compound & symmetry & system & method & remark & result & observed \\
\hline
amorphous Ge$_{35}$S$_{12}$Sb$_{24}$Te$_{29}$ & - & - & r2SCAN+rVV10 & a learned potential made the glass; its conductivities tend to be high & Cahill-Pohl minimum thermal conductivity at 300 K 0.32 W/(m K); Cahill-Pohl minimum thermal conductivity at high temperature 0.32 W/(m K); longitudinal speed of sound 2.63 km/s; transverse speed of sound 1.47 km/s & - \\
Ga2SbAs & I-42d & - & r2SCAN+rVV10 & - & mass that the first step takes up as Mg 10.8 % & - \\
Sb$_{4}$AlP$_{4}$As & I$\bar{4}$m2 & - & HSE06 & - & density of states within about 0.2 eV of the Fermi level 0.281 states/eV per atom & - \\
InAg$_{2}$Cs$_{3}$F$_{9}$ & P$\bar{3}$m1 & - & r²SCAN & - & formation energy -2.44 eV/atom & - \\
ScGe$_{2}$ & Cmcm & 300 K & r²SCAN & - & frequency below which heat is carried (50%) 68 cm-1; frequency below which heat is carried (90%) 142 cm-1 & - \\
Ga$_{3}$V$_{4}$Ti$_{2}$N$_{3}$ & C2/c & - & r²SCAN & - & plasma frequency 2.36 eV; rms Fermi velocity 2.75 ×10⁵ m/s; resistivity times mean free path 25.5 ×10⁻¹⁶ Ω m²; lowest plasma frequency 1.00 eV; highest plasma frequency 2.84 eV; resistivity times mean free path along best axis 18.2 ×10⁻¹⁶ Ω m² & - \\
CoCr$_{2}$P$_{3}$ & Pm & - & r²SCAN & - & elastic constant (C46) -9.4 GPa & - \\
Al$_{5}$RhCa & P4/mmm & - & r²SCAN & - & absorption of a small sphere in water (400 to 700 nm) 16 μm²/μm³; absorption of a small sphere in water (700 to 1350 nm) 5.2 μm²/μm³ & - \\
AlNi$_{2}$Y$_{2}$ & C2/c & - & r²SCAN & - & states at the Fermi level per eV per atom of its element (Y 4d) 0.82; states at the Fermi level per eV per atom of its element (Ni 3d) 0.48; states at the Fermi level per eV per atom of its element (Al 3p) 0.69 & - \\
pseudowollastonite-type SrSiO$_{3}$ & - & - & r²SCAN & - & elastic constant (C44) 58.1 GPa; elastic constant (C55) 59.6 GPa; elastic constant (C66) 40.8 GPa; elastic constant (C15) 0.2 GPa; elastic constant (C25) -3.4 GPa; elastic constant (C35) 4.6 GPa & - \\
ZnSm$_{2}$BaO$_{5}$ & Pnma & - & B3LYP & 4f levels left out & calculated band gap 4.97 eV & - \\
zincite (ZnO) & - & - & HSE06 & - & calculated band gap 2.53 eV & band gap = 3.3 eV (adamantine, 300 K) \\